Calculated properties

[r2SCAN+rVV10] BaGe3 (P6_3/mmc, no. 194): unit-cell volume (Z = 2) = 204.2 Å³
[HSEsol] CaB6 (calcium hexaboride) (Pm-3m, no. 221): unit cell volume (Z = 1) = 69.93 Å³
[LDA] cuprite (cuprous oxide): cell volume V = 73.24 Å³, number of atoms in the cell = 6
[r2SCAN] Cu2AlBSe4 (Pc): unit cell volume = 307.5 Å³, number of atoms in the cell = 16
[r2SCAN+U] Ni2HgO3 (R-3m, no. 166): unit cell volume (hexagonal axes) = 206.8 Å³, number of atoms in the cell = 18, volume per atom = 11.49 Å³
[rigid-ion Morse (force field)] ordered Zr0.75Ti0.25O2 (P-4m2, no. 115) (remark: doubtful): volume of the unit cell = 129.5 Å³, number of atoms in the cell = 12
[r2SCAN+rVV10] Ba2HgBi (Fm-3m): unit cell volume = 595.7 Å³, number of atoms in the cell = 16
[PBE] Al2ScYO6 (P-3m1, no. 164): unit cell volume (10 atoms) = 112.9 Å³
[BEEF-vdW] Sc2H2FBr3 (P3m1, no. 156): unit-cell volume = 146.9 Å³, number of formula units Z = 1, volume per atom = 18.36 Å³
[LAK] MoSiC2 (P-4m2, no. 115): unit cell volume = 47.85 Å³, number of atoms in the cell = 4
[r2SCAN] HfCrS2 (Cmcm, no. 63): volume of the conventional unit cell (16 atoms) = 268.2 Å³
[r2SCAN] NiVSb (I4/mmm, no. 139): unit-cell volume (12 atoms) = 187.2 Å³, volume per atom = 15.60 Å³